DFT results

| Compound | Symmetry | Case | Theory | Remark | Result |
|---|---|---|---|---|---|
| Pd$_{8}$Ga | I4/mmm, #139 | - | PET-OMat-S (machine-learned potential) | - | lowest optical phonon at the zone centre (negative if imaginary) 100.3 cm⁻¹ |
| Pd$_{5}$Te$_{4}$ | P321, #150 | - | r2SCAN+rVV10 | - | magnetic moment 0.0 μB per atom |
| Ca$_{4}$ZnAl$_{3}$ | Pmm2, #25 | - | r²SCAN | metallic, and in good metals electrons carry most of the heat | bulk over shear modulus 1.51; longitudinal sound speed 5.09 km/s; transverse sound speed 3.02 km/s; mean sound speed 3.34 km/s; Debye temperature 332 K; minimum lattice thermal conductivity 0.69 W/(m K) |
| Sr$_{2}$ZnBi$_{2}$ | Ibam, #72 | - | r2SCAN+rVV10 | - | states at the Fermi level per eV per atom of its element (Sr 4d) 0.017; states at the Fermi level per eV per atom of its element (Zn 3d) 0.001; states at the Fermi level per eV per atom of its element (Bi 6s) 0.00; states at the Fermi level per eV per atom of its element (Bi 6p) 0.043 |
| Ba$_{4}$TeSI$_{2}$ | P2/m, #10 | - | PET-OMat-S (machine-learned potential) | - | lowest optical phonon at the zone centre (negative if imaginary) 42.71 cm⁻¹ |
| CsCr(NH3)6(ClO4)2Cl2 | R-3 | - | r2SCAN+U+rVV10 | - | electrons per atom (filled shells, Cs 5p) 6.0; band centre from the valence band top (filled shells, Cs 5p) -5.25 eV; electrons per atom (filled shells, Cr 3d) 4.2; band centre from the valence band top (filled shells, Cr 3d) -1.03 eV; electrons per atom (filled shells, O 2p) 4.7; band centre from the valence band top (filled shells, O 2p) -2.74 eV |
| ordered SrSn$_{0.5}$Si$_{0.5}$ | Amm2, #38 | - | r²SCAN | - | calculated band gap with spin-orbit coupling 0.00 eV |
| TiTaNbAl$_{5}$ | P4/mmm, #123 | - | HSE | without LO-TO splitting | highest zone-center phonon 333 cm⁻¹ |
| Sc$_{4}$FeSb | C2/c, #15 | - | r²SCAN | metallic, and in good metals electrons carry most of the heat | bulk over shear modulus 2.31; longitudinal sound speed 4.73 km/s; transverse sound speed 2.48 km/s; mean sound speed 2.77 km/s; Debye temperature 295 K; minimum lattice thermal conductivity 0.69 W/(m K) |
| Li$_{2}$MgSi | P$\bar{4}$3m, #215 | Vac$_{Mg}$ center, Wyckoff position 3c at (0, 0.5, 0.5) | HSE | - | transition level above valence band (0/-1) 0.00 eV; transition level below conduction band (0/-1) 0.49 eV; transition level above valence band (-1/-2) 0.02 eV; transition level below conduction band (-1/-2) 0.47 eV |
| CuNi$_{2}$IrO$_{6}$ | P1, #1 | - | r2SCAN+U | - | energy above hull 67 meV/atom; density 7.67 g/cm³; formation energy with spin-orbit coupling -0.954 eV/atom |
| GaGeTe | R-3m | at 600 K | r2SCAN+rVV10 | - | median speed (heat carriers along the best direction) 1.5 km/s; median lifetime (heat carriers along the best direction) 24 ps |
| ordered ScTe$_{0.5}$S$_{0.5}$ | R$\bar{3}$m, #166 | constrained to the Y$_{2}$TeS lattice | GGA-PBEsol | doubtful | phonon-limited resistivity at 300 K 97 μΩ cm |
| Hf$_{3}$TaC$_{4}$ | Pm$\bar{3}$m, #221 | - | GGA-PBEsol | - | volume 12 Å³ per atom |
| Ta$_{2}$Ir$_{5}$Mn | Amm2, #38 | - | PET-OMat-S (machine-learned potential) | - | shear modulus (Hill average) 153.0 GPa; Young's modulus (Hill average) 378.9 GPa; Poisson's ratio (Hill average) 0.238; longitudinal speed of sound in a polycrystal 4.816 km/s; transverse speed of sound in a polycrystal 2.824 km/s; elastic Debye temperature 378.7 K |
| Sr$_{2}$LaPaP$_{4}$ | P2/m, #10 | - | r2SCAN+rVV10 | - | calculated band gap 0.5 eV |